{"formula": "CsZn2GeP3", "sg": "#40", "case": "temperature: 300", "xc": "HSE06", "lattice thermal conductivity along c at 300 K by the Boltzmann equation in HSE06 [W/(m K)]": 2.99}